According to r²SCAN+rVV10, Zr0.7Y0.21Hf0.09O1.895 glass (remark: a learned potential made the glass; this method failed its lab check; its conductivities tend to be low) has a κAF(300 K) of 0.983 W/mK and a thermal diffusivity at 300 K of 0.395 mm²/s.
At the r²SCAN level, tetragonal La2Cu4Al3Sn (No. 115) shows an interband imaginary permittivity ε″ at 3 eV of 9.2 and an interband imaginary permittivity ε″ at 5 eV of 8.6.
At the r²SCAN+rVV10 level, monoclinic SrGa2I8 (No. 12) shows an average volume per atom of 45.2 Å³/atom.
At the GGA-PBEsol level, rhombohedral CsRb2BiF6 (No. 146) (biaxial ε∥ = +1%, (0001) plane) shows a lowest optical-branch frequency at the BZ center (negative for an imaginary mode) of 59.36 cm^-1, a ⟨ε∞⟩ of 2.269, a direction-averaged n(0) of 1.506 and a ne − no of -0.018.
At the r²SCAN level, tetragonal Ti5ZnIn4 (No. 123) shows an elastic stiffness C11 of 182 GPa, an elastic stiffness C12 of 57.0 GPa, an elastic stiffness C13 of 65.8 GPa, an elastic stiffness C33 of 167 GPa, an elastic stiffness C44 of 85.3 GPa and an elastic stiffness C66 of 44.9 GPa.
According to r²SCAN, tetragonal MnCoSb (No. 129) has a Mn 3d electron count per atom (filled states) of 5.6, a Mn 3d-band center vs. EF (occupied states) of -2.94 eV, a Co 3d electron count per atom (filled states) of 8.0, a Co 3d-band center vs. EF (occupied states) of -2.02 eV, a Sb 5s electron count per atom (filled states) of 1.7 and a Sb 5s-band center vs. EF (occupied states) of -10.13 eV.
At the r²SCAN level, La3Pt2CuIn3 (P-62m) shows a superconducting gap Δ of 0.030 meV, a London penetration length of 67 nm, a coherence length ξ of 2300 nm, an electronic heat capacity coefficient renormalised by electron-phonon coupling of 15 mJ/(K² mol of formula units), a total density of states at EF (spin up + spin down) of 0.52 per eV per atom and an unscreened plasma frequency of 3.5 eV.
At the GGA-PBEsol level, triclinic ZnInGaSe3Te (No. 1) (P1 ordering, 67% unlike pairs) shows an E_form of -0.51 eV per atom.
According to GGA-PBEsol, YAuTe2 (R-3m) has a lowest optical-branch frequency at the BZ center (negative for an imaginary mode) of 39.53 cm^-1.
At the r²SCAN level, Y3Pd3Ga (C2/m) shows a Bader partial charge averaged over Y sites of 1.66 e, a Bader partial charge averaged over Pd sites of -1.52 e and a Bader partial charge averaged over Ga sites of -0.42 e.
According to r²SCAN, orthorhombic Ba2CaPbTi4O12 (No. 42) has a theoretical energy band gap of 2.71 eV.
At the GGA-PBEsol level, monoclinic RbCs3KF5 (No. 8) shows a static dielectric constant κ of 9.3.